First-principles data

Q: What does r²SCAN+rVV10 give for La4SiTe3 (space group I4/mmm)?
A: The states at the Fermi level per eV per atom of its element (La 5d) is 0.64, the states at the Fermi level per eV per atom of its element (La 4f) is 0.12, the states at the Fermi level per eV per atom of its element (Si 3p) is 0.17, the states at the Fermi level per eV per atom of its element (Te 5s) is 0.003 and the states at the Fermi level per eV per atom of its element (Te 5p) is 0.055.

Q: What does r²SCAN+rVV10 give for CuScTe2 (space group P2/m)?
A: The states at the Fermi level per eV per atom of its element (Cu 3d) is 0.005, the states at the Fermi level per eV per atom of its element (Sc 3d) is 0.017, the states at the Fermi level per eV per atom of its element (Te 5s) is 0.00 and the states at the Fermi level per eV per atom of its element (Te 5p) is 0.010.

Q: What does r²SCAN give for La2Rh6P (lanthanum rhodium phosphide) (space group Fm-3m)?
A: The states at the Fermi level per eV per atom of its element (La 5d) is 0.20, the states at the Fermi level per eV per atom of its element (La 4f) is 0.030, the states at the Fermi level per eV per atom of its element (Rh 4d) is 1.17 and the states at the Fermi level per eV per atom of its element (P 3p) is 0.22.

Q: What does r²SCAN give for Ca2Pd2Ga3 (space group C2/m)?
A: The states at the Fermi level per eV per atom of its element (Ca 3d) is 0.27, the states at the Fermi level per eV per atom of its element (Pd 4d) is 0.15, the states at the Fermi level per eV per atom of its element (Ga 4s) is 0.040 and the states at the Fermi level per eV per atom of its element (Ga 4p) is 0.40.

Q: What does r²SCAN give for Sc4Se2S (space group Cmmm)?
A: The states at the Fermi level per eV per atom of its element (Sc 3d) is 0.73, the states at the Fermi level per eV per atom of its element (Se 4p) is 0.042 and the states at the Fermi level per eV per atom of its element (S 3p) is 0.024.

Q: What does r²SCAN give for Ba4GaNb3O12 (barium gallium niobium oxide) (space group Im-3m)?
A: The states at the Fermi level per eV per atom of its element (Ba 5d) is 0.036, the states at the Fermi level per eV per atom of its element (Ga 4s) is 0.003, the states at the Fermi level per eV per atom of its element (Ga 4p) is 0.007, the states at the Fermi level per eV per atom of its element (Nb 4d) is 1.19 and the states at the Fermi level per eV per atom of its element (O 2p) is 0.080.

Task: estimate the r²SCAN result for intermetallic Ca3Pd4Ga2 (space group C2/m).
Answer: states at the Fermi level per eV per atom of its element (Ca 3d) 0.26, states at the Fermi level per eV per atom of its element (Pd 4d) 0.19, states at the Fermi level per eV per atom of its element (Ga 4s) 0.067 and states at the Fermi level per eV per atom of its element (Ga 4p) 0.75

Q: What does r²SCAN give for intermetallic TiRuRhPt (space group Pmmm)?
A: The states at the Fermi level per eV per atom of its element (Ti 3d) is 0.57, the states at the Fermi level per eV per atom of its element (Ru 4d) is 1.30, the states at the Fermi level per eV per atom of its element (Rh 4d) is 0.59 and the states at the Fermi level per eV per atom of its element (Pt 5d) is 0.32.